Computed values

According to r2SCAN+rVV10, Cs3Ca2PaSe6 [C2/m] has a principal component of the electric field gradient at the calcium site of 0.73 ×10²¹ V/m², an asymmetry parameter of the electric field gradient at Ca of 0.26, an unsigned quadrupole coupling constant (QCC) of Ca of 0.721 MHz, a highest Ca NQR frequency of 0.153 MHz, a principal component of the electric field gradient at the protactinium site of 7.05 ×10²¹ V/m² and an asymmetry parameter of the electric field gradient at Pa of 0.23.
According to r2SCAN meta-GGA, SrMgAu2Ga [I-4m2] has an electronic density of states N(EF) with SO coupling of 0.49 per eV per atom.
According to r2SCAN+U+rVV10, C7H9CoNO7 [P-1] has a modulus of rigidity (G) of 19.5 GPa, a Young's modulus E of 50.3 GPa, a ν of 0.29, a D_calc of 2.12 g/cm^3, a bulk modulus −V(∂P/∂V) of 35.3 GPa and a universal anisotropic index of 2.3.
According to r2SCAN meta-GGA, Ni6Be5B [Cmmm] has a reflectivity at 450 nm of 50 %, a reflectivity at 550 nm of 55 %, a reflectivity at 633 nm of 55 % and a reflectivity at 650 nm of 55 %.
At the r2SCAN + spin-orbit coupling level, Ag2SiS3 [Cmc21] shows a spin splitting ΔEVB of 6 meV, a valence-band spin-splitting coefficient α of 0.05 eV Å and a conduction-electron spin splitting of 0.00 meV.
According to HSE06 + spin-orbit coupling, an In0.25Al0.25Ga0.5Sb/InxAl1−xSb (x = 0.375) heterostructure (substrate: In0.25Al0.75Sb(001)) has a barrier height for electrons going from In0.25Al0.25Ga0.5Sb to In0.375Al0.625Sb of 0.429 eV, a barrier height for holes going from In0.25Al0.25Ga0.5Sb to In0.375Al0.625Sb of 0.153 eV, a calculated Eg(In0.25Al0.25Ga0.5Sb) of 0.667 eV and a calculated Eg(In0.375Al0.625Sb) of 1.25 eV.
According to r2SCAN meta-GGA, Hf2NiSn [P21/m] has a (ρλ)_max (worst transport axis) of 27.8 ×10⁻¹⁶ Ω m².
At the r2SCANh level, Ba7SrTa16O48 [P-31m] shows an enthalpy of formation of -3.28 eV per atom.
According to r2SCAN+rVV10, Nb3VTe8 [R-3m] has a monolayer thickness excluding van der Waals radii of 3.65 Å, a strain ε of the layer when freed from the bulk of 0.0 %, a bulk layer spacing d of 7.05 Å and a min. interlayer contact length of 4.02 Å.
According to r2SCAN meta-GGA, Na3SbF6 [P21/c] has a distance between the nearest antimony and fluorine atoms of 2.18 Å and a distance between the nearest sodium and fluorine atoms of 2.20 Å.
At the r2SCAN+U level, Ba2PuO5 [C2/c] shows a distance to the convex hull of 0.0 meV atom⁻¹ and a D_calc of 6.91 g/cm^3.
At the r2SCAN meta-GGA level, Zr5Si4 [P63/mcm] shows a near-Fermi-level density of states (DOS, window half-width ≈ 0.4 eV) of 0.480 states/eV per atom.